DFT results

NaCuMnTe3 in P21/m by r2SCAN+rVV10 => saturation magnetization 0.25 T, Fermi-level spin polarization 53 %
Am2O2S in P-3m1 by r²SCAN => saturation magnetization 1.57 T, Fermi-level spin polarization 100 %
MnNi7 in Fm-3m by r²SCAN => saturation magnetization 1.15 T, Fermi-level spin polarization -67 %
YAcPuO6 in P-31c by r²SCAN => saturation magnetization 0.16 T
CeFeGe3 in I4mm by r²SCAN => saturation magnetization 0.013 T, Fermi-level spin polarization -34 %
La2CoRhO6 in P21/c by r2SCAN+U => saturation magnetization 0.38 T
Y5Co19 in R-3m by r²SCAN => saturation magnetization 0.98 T
ZrRu2Zn in P4/mmm by r²SCAN => saturation magnetization 0.10 T, Fermi-level spin polarization -35 %
Ca3LaNi8 in R3m by r²SCAN => saturation magnetization 0.049 T, Fermi-level spin polarization -14 %
La5Rh15B4 in P4/mmm by r²SCAN => saturation magnetization 0.034 T, Fermi-level spin polarization -10 %
ScNiPt2 in P4/mmm by r²SCAN => saturation magnetization 0.12 T, Fermi-level spin polarization -65 %
MnCr4Te8 in R-3m by r2SCAN+rVV10 => saturation magnetization 0.54 T, Fermi-level spin polarization 37 %
U3MnSb5 in P63/mcm by r²SCAN => saturation magnetization 0.60 T, Fermi-level spin polarization 62 %
VCrZn4 in F-43m by r²SCAN => saturation magnetization 0.11 T, Fermi-level spin polarization -73 %
RbNpVO6 in C2 by r2SCAN+U => saturation magnetization 0.069 T
Pb2MnPaS5 in Cmc21 by r²SCAN => saturation magnetization 0.052 T